## NaAg$_{3}$ZrSe$_{4}$ in P$\bar{4}$3m, cubic
PBEsol results
computed direct gap E$_{g}$,dir: 1.521 eV